First-principles data

When NASICON-type NaZr₂(AsO₄)₃ is calculated with r²SCAN, the magnetic moment is 0.00 μB per formula unit.